Simulation summary

Task: estimate the DFT-r2SCAN result for the F 1s core level of zavaritskite (BiOF) (P4/nmm) (reference: LiF, in space group 225).
Answer: binding energy shift -0.33 eV, initial state part of the shift 1.84 eV and screening part of the shift -2.17 eV